Within r2SCAN+U, Li2CrF6 in P42/mnm is found to have a unit-cell volume of 183.4 Å³ and a number of formula units Z of 2.
potassium ferrite in C2/c was studied in r2SCAN+U, where its unit-cell volume equals 283.0 Å³ and its number of formula units Z equals 4.